Sr2ScPt4Al3 (P-4m2) was studied in r2SCAN, where its unscreened Drude plasma energy equals 3.91 eV, its minimum unscreened plasma energy over polarizations equals 2.33 eV, its energy of the lowest plasmon mode equals 11.79 eV, its quasi-static Q_LSPR (−ε_1/ε_2) at 633 nm equals 0.66, its fraction of incident sunlight absorbed by an opaque specimen equals 39 % and its VLT (10 nm film) equals 40 %.
monoclinic Rb3Tl2AgCl6 (C2/m) was studied in r2SCAN+rVV10, where its ΔE(VB1–VB2) equals 0.00 eV.
tetragonal ordered Sr1.5Ca0.5Zn (P4/mmm) was studied in r2SCAN (remark: metallic, and in good metals electrons carry most of the heat), where its electronic contribution to the thermal conductivity at 300 K (Wiedemann–Franz law) equals 23 W m-1 K-1, its bulk modulus divided by modulus of rigidity equals 1.43, its longitudinal acoustic velocity equals 3.47 km/s, its speed of sound (transverse waves) equals 2.09 km/s, its average sound velocity equals 2.31 km/s, its characteristic Debye temperature Θ equals 209 K and its amorphous limit of the lattice thermal conductivity equals 0.39 W m-1 K-1.
FeS (Cmme) (at 300 K) was studied in r2SCAN+rVV10, where its median mean free path of heat-carrying phonons equals 64 nm, its median speed of heat-carrying phonons equals 2.9 km/s and its median τ_ph (heat carriers) equals 20 ps.